Computed values

When a Na-for-Ba substitution (NaBa) in cotunnite-type barium difluoride is calculated with r2SCAN with HSE06 band edges (remark: further charges may be stable), the no. of unpaired e⁻ (charge 0) is 1 and the no. of unpaired e⁻ (charge -1) is 0.00.
We ran r2SCAN with HSE06 band edges on C on O's site in HfNb3O6 in R-3 (site 18f at 0.02 0.2 0.67) and found that its no. of unpaired e⁻ (charge +2) is 0.00, its no. of unpaired e⁻ (charge +1) is 1, its no. of unpaired e⁻ (charge 0) is 0.00, its no. of unpaired e⁻ (charge -1) is 1 and its no. of unpaired e⁻ (charge -2) is 0.00.
When a F-site vacancy (VF) in barium hexafluoroarsenate in #1 (Wyckoff position 1a (0.89, 0.35, 0.21)) is calculated with r2SCAN+rVV10 with HSE06 band edges, the no. of unpaired e⁻ (charge +1) is 0.00, the no. of unpaired e⁻ (charge 0) is 1 and the no. of unpaired e⁻ (charge -1) is 0.00.
When an As-for-Cr substitution (AsCr) in chromic anhydride in #40 is calculated with r2SCAN+rVV10 with HSE06 band edges, the no. of unpaired e⁻ (charge +2) is 1, the no. of unpaired e⁻ (charge +1) is 0.00, the no. of unpaired e⁻ (charge 0) is 1 and the no. of unpaired e⁻ (charge -1) is 0.00.
We ran r2SCAN+rVV10 with HSE06 band edges on a Cd-site vacancy (VCd) in ordered Cd₀.₈Zn₀.₂Te in #160 (Wyckoff position 3a (0, 0, 0.4)) (remark: further charges may be stable) and found that its no. of unpaired e⁻ (charge -1) is 1 and its no. of unpaired e⁻ (charge -2) is 0.00.
When a Be-for-B substitution (BeB) in K₃B₆O₁₀Br in #160 (Wyck. 9b, frac. coords. 0.25 0.75 0.34) is calculated with r2SCAN with HSE06 band edges (remark: further charges may be stable), the no. of unpaired e⁻ (charge 0) is 1 and the no. of unpaired e⁻ (charge -1) is 0.00.
We ran r2SCAN+rVV10 with HSE06 band edges on an As-site vacancy (VAs) in arsenic(III) selenide in #2 (Wyckoff site 2i, x = 0.06, y = 0.13, z = 0.16) (remark: further charges may be stable; From another starting structure this defect rearranged the whole cell, so a lower form exists, its energies are upper limits, and its levels may be wrong) and found that its no. of unpaired e⁻ (charge +1) is 0.00, its no. of unpaired e⁻ (charge 0) is 1, its no. of unpaired e⁻ (charge -1) is 0.00 and its no. of unpaired e⁻ (charge -3) is 0.00.
We ran r2SCAN with HSE06 band edges on N on O's site in Ca2PtSnO6 in P21/c (site 4e at 0.14 0.2 0.45) and found that its no. of unpaired e⁻ (charge 0) is 1 and its no. of unpaired e⁻ (charge -1) is 0.00.
We ran r2SCAN with HSE06 band edges on interstitial Li (Liᵢ) in Cd₂(SO₄)(OH)₂ in #15 (remark: further charges may be stable) and found that its no. of unpaired e⁻ (charge +1) is 0.00 and its no. of unpaired e⁻ (charge 0) is 1.
We ran r2SCAN with HSE06 band edges on O vacancy in BaSbO2Cl in Cmcm (remark: further charges may be stable) and found that its no. of unpaired e⁻ (charge +2) is 0.00, its no. of unpaired e⁻ (charge 0) is 0.00, its no. of unpaired e⁻ (charge -1) is 1 and its no. of unpaired e⁻ (charge -2) is 0.00.
When Si on the Se site (SiSe) in Cu₂SiSe₃ in #9 (Wyckoff position 4a (0.39, 0.08, 0.14)) is calculated with r2SCAN with HSE06 band edges (remark: further charges may be stable), the no. of unpaired e⁻ (charge -1) is 1 and the no. of unpaired e⁻ (charge -2) is 0.00.
When interstitial O in BaTeO3 in P21/m is calculated with r2SCAN with HSE06 band edges (remark: further charges may be stable), the no. of unpaired e⁻ (charge 0) is 0.00, the no. of unpaired e⁻ (charge -1) is 1 and the no. of unpaired e⁻ (charge -2) is 0.00.
We ran r2SCAN with HSE06 band edges on an O interstitial (Oᵢ) in zirconium tungstate phosphate in #60 and found that its no. of unpaired e⁻ (charge +1) is 1, its no. of unpaired e⁻ (charge 0) is 0.00, its no. of unpaired e⁻ (charge -1) is 1 and its no. of unpaired e⁻ (charge -2) is 0.00.
We ran r2SCAN with HSE06 band edges on a Ge interstitial (Geᵢ) in chalcopyrite BeGeN₂ and found that its no. of unpaired e⁻ (charge +4) is 0.00, its no. of unpaired e⁻ (charge +3) is 1, its no. of unpaired e⁻ (charge +2) is 0.00, its no. of unpaired e⁻ (charge 0) is 0.00 and its no. of unpaired e⁻ (charge -1) is 1.
We ran r2SCAN with HSE06 band edges on Ag on Ga's site in Ag2Ga2SeS3 in C2 (remark: further charges may be stable) and found that its no. of unpaired e⁻ (charge 0) is 0.00, its no. of unpaired e⁻ (charge -1) is 1 and its no. of unpaired e⁻ (charge -2) is 0.00.
When a Si interstitial (Siᵢ) in chalcopyrite CdSiSb₂ is calculated with r2SCAN+rVV10 with HSE06 band edges, the no. of unpaired e⁻ (charge +2) is 0.00, the no. of unpaired e⁻ (charge 0) is 0.00, the no. of unpaired e⁻ (charge -1) is 1 and the no. of unpaired e⁻ (charge -2) is 0.00.
When a P-for-S substitution (PS) in RbDyS₂ in #166 is calculated with r2SCAN+rVV10 with HSE06 band edges, the no. of unpaired e⁻ (charge +3) is 0.00, the no. of unpaired e⁻ (charge +2) is 1, the no. of unpaired e⁻ (charge 0) is 1 and the no. of unpaired e⁻ (charge -1) is 0.00.
We ran r2SCAN with HSE06 band edges on a S-for-F substitution (SF) in rutile zinc(II) fluoride in #136 (remark: further charges may be stable) and found that its no. of unpaired e⁻ (charge +3) is 0.00, its no. of unpaired e⁻ (charge +1) is 2, its no. of unpaired e⁻ (charge 0) is 1 and its no. of unpaired e⁻ (charge -1) is 0.00.
We ran r2SCAN with HSE06 band edges on interstitial Cr (Crᵢ) in disilicon dinitride oxide in #36 and found that its no. of unpaired e⁻ (charge +2) is 4, its no. of unpaired e⁻ (charge +1) is 5 and its no. of unpaired e⁻ (charge -2) is 2.
When Cr on Sc's site in Sc3InS6 in R3 (site 3a at 0 0 0.2) is calculated with r2SCAN with HSE06 band edges, the no. of unpaired e⁻ (charge +2) is 1, the no. of unpaired e⁻ (charge +1) is 2, the no. of unpaired e⁻ (charge 0) is 3 and the no. of unpaired e⁻ (charge -1) is 4.
When a N-site vacancy (VN) in α-NaFeO2-type SrHfN₂ is calculated with r2SCAN with HSE06 band edges (remark: further charges may be stable), the no. of unpaired e⁻ (charge +3) is 0.00 and the no. of unpaired e⁻ (charge +2) is 1.
We ran r2SCAN with HSE06 band edges on a Mg-for-Al substitution (Mg_Al) in aluminum orthovanadate in #2 (Wyckoff site 2i, x = 0.46, y = 0.38, z = 0.71) (remark: further charges may be stable) and found that its no. of unpaired e⁻ (charge 0) is 1 and its no. of unpaired e⁻ (charge -1) is 0.00.
When Te on the S site (TeS) in ordered MgTe₀.₇₅S₀.₂₅ in #31 is calculated with r2SCAN+rVV10 with HSE06 band edges, the no. of unpaired e⁻ (charge +1) is 1 and the no. of unpaired e⁻ (charge 0) is 0.00.
When a Bi-site vacancy (VBi) in Ba₂BiInSe₅ in #36 is calculated with r2SCAN+rVV10 with HSE06 band edges (remark: further charges may be stable), the no. of unpaired e⁻ (charge +3) is 0.00, the no. of unpaired e⁻ (charge +1) is 0.00, the no. of unpaired e⁻ (charge -2) is 1 and the no. of unpaired e⁻ (charge -3) is 0.00.
When an In-for-Cd substitution (InCd) in ordered Mg₀.₅Cd₀.₅Te in #115 is calculated with r2SCAN+rVV10 with HSE06 band edges, the no. of unpaired e⁻ (charge +1) is 0.00, the no. of unpaired e⁻ (charge 0) is 1 and the no. of unpaired e⁻ (charge -1) is 0.00.
We ran r2SCAN+rVV10 with HSE06 band edges on Te on the Hg site (TeHg) in ordered Hg₀.₅Cd₀.₅Te in #115 (remark: further charges may be stable) and found that its no. of unpaired e⁻ (charge +2) is 0.00, its no. of unpaired e⁻ (charge +1) is 1 and its no. of unpaired e⁻ (charge 0) is 0.00.
We ran r2SCAN with HSE06 band edges on Si on P's site in Li3P7 in P212121 (site 4a at 0.03 0.94 0.57) (remark: further charges may be stable) and found that its no. of unpaired e⁻ (charge 0) is 1 and its no. of unpaired e⁻ (charge -1) is 0.00.
When a Nb-for-Hf substitution (NbHf) in Y₂Hf₂O₅Se₂ in #139 is calculated with r2SCAN with HSE06 band edges (remark: further charges may be stable), the no. of unpaired e⁻ (charge +1) is 0.00, the no. of unpaired e⁻ (charge 0) is 1 and the no. of unpaired e⁻ (charge -1) is 2.
When a P-for-As substitution (PAs) in Ba₃Si₂As₄ in #15 (8f site, fractional coordinates 0.25, 0.2, 0.29) is calculated with r2SCAN+rVV10 with HSE06 band edges, the no. of unpaired e⁻ (charge +1) is 1 and the no. of unpaired e⁻ (charge 0) is 0.00.
When O on N's site in Ca(SCN)2 in C2/c is calculated with r2SCAN with HSE06 band edges, the no. of unpaired e⁻ (charge +1) is 0.00, the no. of unpaired e⁻ (charge -1) is 0.00 and the no. of unpaired e⁻ (charge -2) is 1.
We ran r2SCAN+rVV10 with HSE06 band edges on a S-site vacancy (VS) in RbPaS₃ in #221 (remark: further charges may be stable) and found that its no. of unpaired e⁻ (charge +2) is 0.00 and its no. of unpaired e⁻ (charge +1) is 1.
We ran r2SCAN with HSE06 band edges on N on O's site in MgZnO2 in P3m1 (site 1a at 0 0 0.61) and found that its no. of unpaired e⁻ (charge +1) is 2, its no. of unpaired e⁻ (charge 0) is 1 and its no. of unpaired e⁻ (charge -1) is 0.00.